Simulation summary

Cs₆OTe₂ (space group Fm-3m, #225), element: Cs | PBEsol, harmonic | upper bound over lower bound of the lowest phononic bandgap from DFT-PBEsol (taken as 1 without a gap): 1.15 | ZPE (PBEsol): 13.9 meV atom⁻¹ | phonon entropy at 298 K calculated with the PBEsol functional: 507.6 J/(mol K) | harmonic Cv(298 K) from PBEsol: 220.5 J/(mol K) | mean vibration frequency ⟨ω⟩ of cesium atoms with the PBEsol functional: 54 1/cm | DFT-PBEsol per-axis ⟨u²⟩^(1/2) of Cs at T = 298 K: 0.188 Å
rubidium cadmium phosphide RbCdP (space group P-6m2, #187), element: Rb | PBEsol, harmonic | upper bound over lower bound of the lowest phononic bandgap from DFT-PBEsol (taken as 1 without a gap): 1.92 | ZPE (PBEsol): 23.8 meV atom⁻¹ | phonon entropy at 298 K calculated with the PBEsol functional: 129.9 J/(mol K) | mean vibration frequency ⟨ω⟩ of rubidium atoms with the PBEsol functional: 69 1/cm | mean force constant of Rb (PBEsol): 25 N/m | DFT-PBEsol per-axis ⟨u²⟩^(1/2) of Rb at T = 0 K: 0.0555 Å
Zr₅BeIn₃ intermetallic (space group P6₃/mcm, #193), element: Be | PBEsol, harmonic | upper bound over lower bound of the lowest phononic bandgap from DFT-PBEsol (taken as 1 without a gap): 1.68 | ZPE (PBEsol): 30.7 meV atom⁻¹ | phonon entropy at 298 K calculated with the PBEsol functional: 327.6 J/(mol K) | harmonic Cv(298 K) from PBEsol: 209.7 J/(mol K) | mean vibration frequency ⟨ω⟩ of beryllium atoms with the PBEsol functional: 432 1/cm
potassium palladium arsenide K₂PdAs₂ (space group Cmcm, #63) | PBEsol, harmonic | upper bound over lower bound of the lowest phononic bandgap from DFT-PBEsol (taken as 1 without a gap): 1.14 | ZPE (PBEsol): 22.5 meV atom⁻¹ | phonon entropy at 298 K calculated with the PBEsol functional: 212.5 J/(mol K)
lithium copper cobalt oxide Li₂CuCoO₄ (space group R-3m, #166) | PBEsol, harmonic | upper bound over lower bound of the lowest phononic bandgap from DFT-PBEsol (taken as 1 without a gap): 1 | ZPE (PBEsol): 68.4 meV atom⁻¹ | phonon entropy at 298 K calculated with the PBEsol functional: 124.8 J/(mol K) | harmonic Cv(298 K) from PBEsol: 152.8 J/(mol K)
nickel hydride (NiH) (space group Fm-3m, #225), element: H | PBEsol, harmonic | upper bound over lower bound of the lowest phononic bandgap from DFT-PBEsol (taken as 1 without a gap): 2.07 | ZPE (PBEsol): 86.3 meV atom⁻¹ | phonon entropy at 298 K calculated with the PBEsol functional: 32.8 J/(mol K) | harmonic Cv(298 K) from PBEsol: 32.8 J/(mol K) | mean vibration frequency ⟨ω⟩ of hydrogen atoms with the PBEsol functional: 739 1/cm | DFT-PBEsol per-axis ⟨u²⟩^(1/2) of H at T = 298 K: 0.160 Å
BaIn4 (space group I4/mmm), element: Ba | PBEsol, harmonic | upper bound over lower bound of the lowest phononic bandgap from DFT-PBEsol (taken as 1 without a gap): 1.2 | ZPE (PBEsol): 16.4 meV atom⁻¹ | phonon entropy at 298 K calculated with the PBEsol functional: 248.5 J/(mol K) | harmonic Cv(298 K) from PBEsol: 122.5 J/(mol K) | mean vibration frequency ⟨ω⟩ of barium atoms with the PBEsol functional: 64 1/cm
beryllium metaphosphate (BeP2O6) (space group C2, #5) | PBEsol, harmonic | upper bound over lower bound of the lowest phononic bandgap from DFT-PBEsol (taken as 1 without a gap): 1.11 | ZPE (PBEsol): 106.1 meV atom⁻¹ | phonon entropy at 298 K calculated with the PBEsol functional: 123.3 J/(mol K) | harmonic Cv(298 K) from PBEsol: 130.5 J/(mol K)
SrAgP (space group P63/mmc), element: Sr | PBEsol, harmonic | upper bound over lower bound of the lowest phononic bandgap from DFT-PBEsol (taken as 1 without a gap): 1.21 | ZPE (PBEsol): 27.0 meV atom⁻¹ | phonon entropy at 298 K calculated with the PBEsol functional: 113.4 J/(mol K) | mean vibration frequency ⟨ω⟩ of strontium atoms with the PBEsol functional: 110 1/cm | mean force constant of Sr (PBEsol): 67 N/m | DFT-PBEsol per-axis ⟨u²⟩^(1/2) of Sr at T = 0 K: 0.0438 Å
lead magnesium oxide PbMgO₃ (space group R3c, #161), element: Pb | PBEsol, harmonic | upper bound over lower bound of the lowest phononic bandgap from DFT-PBEsol (taken as 1 without a gap): 1.36 | ZPE (PBEsol): 61.0 meV atom⁻¹ | phonon entropy at 298 K calculated with the PBEsol functional: 100.0 J/(mol K) | mean vibration frequency ⟨ω⟩ of lead atoms with the PBEsol functional: 129 1/cm | mean force constant of Pb (PBEsol): 299 N/m | DFT-PBEsol per-axis ⟨u²⟩^(1/2) of Pb at T = 0 K: 0.0283 Å
half-Heusler MgCuSb (space group F-43m), element: Sb | PBEsol, harmonic | upper bound over lower bound of the lowest phononic bandgap from DFT-PBEsol (taken as 1 without a gap): 1.27 | ZPE (PBEsol): 29.4 meV atom⁻¹ | phonon entropy at 298 K calculated with the PBEsol functional: 104.1 J/(mol K) | harmonic Cv(298 K) from PBEsol: 70.8 J/(mol K) | mean vibration frequency ⟨ω⟩ of antimony atoms with the PBEsol functional: 118 1/cm | DFT-PBEsol per-axis ⟨u²⟩^(1/2) of Sb at T = 298 K: 0.086 Å
Li2Zr(CN2)3 (space group R-3c) | PBEsol, harmonic | upper bound over lower bound of the lowest phononic bandgap from DFT-PBEsol (taken as 1 without a gap): 1.09 | ZPE (PBEsol): 101.8 meV atom⁻¹ | phonon entropy at 298 K calculated with the PBEsol functional: 222 J/(mol K)